First-principles data

According to r²SCAN+U, LaBi₃Mn₄O₁₂ (Pm, #6) has a hull distance of 27 meV per atom, a density of 7.99 g/cc and a spin-orbit-corrected formation energy per atom of -1.931 eV/atom.
According to r2SCAN, BaMg₂In₄Al (R-3m, #166) has an Al 3p electron count per atom (filled states) of 2.0 and a mean energy of the filled aluminum 3p states measured from the Fermi level of -4.20 eV.
At the r2SCAN level, the (100) surface of L10 NiPt (P4/mmm) shows a WF of 4.7 eV.
At the r²SCAN+rVV10 level, BiGaAl₂Se₆ (C2/c, #15) shows a hull distance of 60 meV per atom, a cohesive energy of 3.65 eV/atom, a density of 4.74 g/cc and a spin-orbit-corrected formation energy per atom of -0.692 eV/atom.